| Crystal | Space group | Functional | Result |
|---|---|---|---|
| Zr4S3SeTe4 | P3m1, #156 | r2SCAN+rVV10 | unit cell volume 331.9 Å³; number of formula units Z 1 |
| Janus SnSSe | P3m1, #156 | PET-OMat-S+D3(BJ) (machine-learned potential) | unit cell volume (3 atoms) 72.67 Å³ |
| fcc Ru | - | LDA | unit cell volume 52.54 Å³; number of atoms in the cell 4 |
| AlHF2 | P-1, #2 | r²SCAN | unit cell volume 162.4 Å³; number of atoms in the cell 16 |
| CdZnSe4C4N4 | I-4, #82 | r²SCAN | unit cell volume (28 atoms) 617.7 Å³ |
| PdYGe | Imm2, #44 | r²SCAN | unit cell volume (12 atoms) 234.2 Å³; volume per atom 19.52 Å³ |
| Al5Ni2Nb | I4/mmm, #139 | r²SCAN | unit cell volume (16 atoms) 220.8 Å³ |
| Al3P2As | P3m1, #156 | r²SCAN | unit cell volume (Z = 1) 127.5 Å³ |
| Al2NiAgTi2 | P-6m2, #187 | PBEsol | unit cell volume (Z = 1) 89.10 Å³ |
| TaSTe | R3m, #160 | PBE+D3(BJ) | unit cell volume (hexagonal axes, 9 atoms) 197.4 Å³; volume per atom 21.94 Å³ |
| GaBAs2 | P-4m2, #115 | SCAN | unit cell volume 71.76 Å³; number of formula units Z 1; volume per atom 17.94 Å³ |
| AlBa2CsO4 | P2_13, #198 | r²SCAN | unit cell volume 605.8 Å³; number of atoms in the cell 32 |
| TiF2Br2 | Cmmm | PBE+D3(BJ) | unit cell volume 245.4 Å³; number of formula units Z 2 |
| MgP2 | Pna2_1, #33 | HSEsol | unit cell volume 272.4 Å³; number of formula units Z 4 |
| Ti2CrO5 | C2/c, #15 | r²SCAN | unit cell volume (32 atoms) 331.8 Å³ |
| hexagonal close-packed Ni | - | PBE | unit cell volume (2 atoms) 21.83 Å³ |